{"compound": "CrTa12", "space_group": "R-3m, rhombohedral", "method": "r2SCAN meta-GGA", "electronic density of states at the Fermi level N(EF) [per eV per atom]": 0.60}
{"compound": "Au3PtSc4", "space_group": "Pmmm, orthorhombic", "method": "r2SCAN meta-GGA", "electronic density of states at the Fermi level N(EF) [per eV per atom]": 0.60}
{"compound": "Ra5SiI5", "space_group": "C2/m, monoclinic", "method": "r2SCAN+rVV10", "electronic density of states at the Fermi level N(EF) [per eV per atom]": 0.38}
{"compound": "Pd8GeBi2", "space_group": "C2/m, monoclinic", "method": "r2SCAN meta-GGA", "electronic density of states at the Fermi level N(EF) [per eV per atom]": 0.35}
{"compound": "InZnBa2N", "space_group": "P21/m, monoclinic", "method": "r2SCAN+rVV10", "electronic density of states at the Fermi level N(EF) [per eV per atom]": 0.48}
{"compound": "AgSn2GeSe4", "space_group": "P2/m", "method": "r2SCAN meta-GGA", "electronic density of states at the Fermi level N(EF) [per eV per atom]": 0.29}
{"compound": "WNbZr", "space_group": "Imma, orthorhombic", "method": "r2SCAN meta-GGA", "electronic density of states at the Fermi level N(EF) [per eV per atom]": 1.01}
{"compound": "Fe12U2P7", "space_group": "P-6, hexagonal", "method": "r2SCAN meta-GGA", "electronic density of states at the Fermi level N(EF) [per eV per atom]": 0.33}